First-principles data

Pnma LaGaO3(100) on Pm-3m CsHgF3(110); r2SCAN+rVV10 with HSE06 band edges; valence-band edge of LaGaO3 above that of CsHgF3: 0.764 eV; conduction-band edge of LaGaO3 above that of CsHgF3: 3.94 eV
MgLa2TiO6 (C2/m, No. 12), [001] axis strained uniaxially by +1.2%; DFT (r2SCAN); softest optical mode frequency at q = 0 (negative if unstable): 80.55 cm-1; average ε∞: 4.856; direction-averaged n(0): 2.204
TiCr2Al (Fm-3m, No. 225); DFT (r2SCAN); ΔHf: -0.12 eV/atom
SrPu(BO3)2 (R-3, No. 148); DFT (r2SCAN); mean atomic volume: 13.2 Å³/atom
SrLaFe2O6 (Fm-3m, No. 225); hybrid DFT (HSE06); density of states within about 0.4 eV of the Fermi energy: 0.083 states/eV per atom; spin polarization P close to the Fermi level: 99.98 %; isotropic shear modulus μ (Hill approximation): 92.95 GPa; VRH Young's modulus: 238.6 GPa; highest phonon frequency at q = 0 for the cell used in the calculation: 673.6 cm-1; max. atomic spin moment ms: 3.906 Bohr magnetons
Na2PbPuCl8 (P2/m, No. 10); r2SCAN+U; ΔHf: -1.86 eV/atom
Rh2Pd2Pt (Cmcm, No. 63); DFT (r2SCAN); Rh 4d orbital occupancy per atom: 8.1; occupied Rh 4d band center relative to the Fermi level: -2.98 eV; Pd 4d orbital occupancy per atom: 9.2; occupied Pd 4d band center relative to the Fermi level: -2.74 eV; Pt 5d orbital occupancy per atom: 8.8; occupied Pt 5d band center relative to the Fermi level: -3.69 eV
rhombohedral lanthanum gallate; hybrid DFT (HSE06); calculated VBM–CBM gap: 5.50 eV; vs observed: LaGaO3 (orthorhombic perovskite, Pnma): band gap 4.4 eV